[strained cells' levels (r2SCAN, without spin-orbit coupling)] AgZn2InSe4 in No. 121: electron deformation potential = 5.1 eV